Computed values

| Formula | Symmetry | System | Theory | Remark | Result |
|---|---|---|---|---|---|
| Mg2CrH6 | C2/c | - | DFT (r2SCAN) | - | maximum local magnetic moment 1.38 μB; magnetization 0.30 T; ferromagnetic stabilization energy relative to the lowest competing magnetic order 49 meV per magnetic atom |
| Sc5Ge3(0001) (P6_3/mcm)/ZrMo2O8(20-1) (C2/c) interface | - | - | r2SCAN+rVV10 | - | smallest cross-interface atomic separation 2.02 Å; interfacial dipole energy -3.13 eV |
| NbNi14Zn | P4/mmm | - | r2SCAN + SOC | - | orbital contribution to the Nb magnetic moment with spins oriented along the c axis -0.004 μB; Nb orbital moment for magnetization along the a axis -0.004 μB |
| Pd(001) on top of YOF(0001) | - | - | r2SCAN+rVV10 with HSE06 band edges | - | n-type SBH 3.59 eV |
| NiAlAs | F-43m | - | DFT (r2SCAN) | - | plasma frequency 3.70 eV; RMS Fermi velocity 6.11 ×10⁵ m/s; product of electrical resistivity ρ and carrier mean free path λ 23.8 ×10⁻¹⁶ Ω m² |
| RbPuF6 | R-3 | - | DFT (r2SCAN) | - | hull distance 0.0 meV/atom; cohesion energy 4.56 eV atom⁻¹; crystallographic density Dx 5.41 g cm⁻³; formation enthalpy with spin-orbit coupling -3.455 eV atom⁻¹ |
| MgAg2Al2 | C2/m | at 3 GPa | PET-OMat-S (machine-learned potential) | - | softest optical mode frequency at q = 0 (negative if unstable) 64.58 cm^-1 |
| BaSr5Te6 | C2/m | - | r2SCAN + SOC | - | intrinsic carrier concentration at 900 K 9.6e+14 cm^-3 |
| Ti4Ir2Co | R-3m | - | TM | - | near-Fermi-level density of states (DOS, window half-width ≈ 0.2 eV) 0.767 states/eV per atom; electron spin polarization in an energy window around EF 32.08 %; highest spin magnetic moment among all atomic sites 1.081 μB |
| ceria (CeO2) | Fm-3m | (110) surface, ending in CeO2 over CeO2 | DFT (r2SCAN) | - | filled surface-state level above Ev 0.35 eV; mean tensile surface stress (τ11 + τ22)/2 1.4 N/m |
| CdTcO4Br | C2/m | - | DFT (r2SCAN) | - | 4p-projected electron count per Br site in the occupied bands 5.6; occupied Br 4p band center relative to the valence band maximum -1.06 eV |
| NaNO | P21/c | C on O's site, site 4e at 0.27 0.55 0.18 | r2SCAN with HSE06 band edges | - | E(2+/+) - E_VBM 0.30 eV; E_CBM - E(2+/+) 4.59 eV; E(+/0) - E_VBM 1.34 eV; E_CBM - E(+/0) 3.56 eV; E(0/-) - E_VBM 3.77 eV; E_CBM - E(0/-) 1.13 eV |
| amorphous Sc0.4O0.6 | - | C in an interstitial position | hybrid DFT (HSE06) | this method failed its lab check; a learned potential made the glass | site-to-site spread (1σ) of the (+2/-1) transition level above the valence band maximum 0.19 eV; site-to-site spread (1σ) of the (+2/-2) transition level above the valence band maximum 0.21 eV |
| SrCa2SnN | P4/mmm | - | r2SCAN+rVV10 | - | ε1 at 633 nm 3.9; imaginary part of the relative permittivity at 633 nm 1.4 |
| Mg6Te5S | Pm | - | DFT (r2SCAN) | - | average high-frequency dielectric constant 4.840; long-wavelength index of refraction (isotropic average) 2.200 |
| MgScHf2N | P4/mmm | - | hybrid DFT (HSE06) | - | E_form -0.73 eV atom⁻¹ |
| KZnF3(110) (Pm-3m) on top of RbTmS2(10-14) (R-3m) | - | - | r2SCAN+rVV10 with HSE06 band edges | 4f levels left out | VBM of KZnF3 relative to RbTmS2 -4.12 eV; CBM of KZnF3 relative to RbTmS2 -0.923 eV |
| KCuAsO4 | I-4 | - | r2SCAN + SOC | - | orbital contribution to the Cu magnetic moment with spins oriented along the c axis 0.096 μB; Cu orbital moment for magnetization along the a axis 0.040 μB |
| Ca3Pd4Si2 | C2/m | - | DFT (r2SCAN) | - | single-crystal elastic constant C46 13.5 GPa |
| La3Zn4Sn4 | C2/m | - | DFT (r2SCAN) | - | interband imaginary permittivity ε″ at 3 eV 19; interband imaginary permittivity ε″ at 5 eV 8.1 |
| PbTm2S4 | Pnma | - | hybrid DFT (HSE06) | 4f levels left out | calculated direct gap Eg^dir 3.21 eV; bandgap calculated with spin–orbit coupling (SOC) 2.71 eV |
| Pb7SnS8 | I4/mmm | Sb incorporated on the Pb sublattice (site 1 of 2), 1 in 14 | r2SCAN+rVV10 | doubtful | substitutional energy 1.60 eV |
| Ca2Fe4B4ON | Cmmm | - | DFT (r2SCAN) | without LO-TO splitting | top zone-centre optical mode 1253 cm^-1 |
| TlYCdTe3 | Cmcm | - | DFT (r2SCAN) | - | crystallographic density Dx 6.45 g cm⁻³; energy relative to competing phases 39 meV/atom; cohesion energy 3.34 eV atom⁻¹ |